[r2SCAN meta-GGA] GeV4O8 (F-43m): cell volume (Z = 4) = 558.5 Å³